DFT results

1. α-calcium metasilicate [C2/c, #15]: r²SCAN computed band gap 5.46 eV
2. orpiment (arsenic trisulfide): r2SCAN0 computed band gap 3.97 eV; vs lab value: band gap = 2.5 eV (monoclinic)
3. Ag1 Cu1 Ir1 Ti1 [F-43m, #216], on the lattice of TiIrPdCu: HSE12s computed band gap 0.00 eV
4. W2MnSe4Te2 [P3m1]: HSE06 (remark: not the ground state) computed band gap 0.00 eV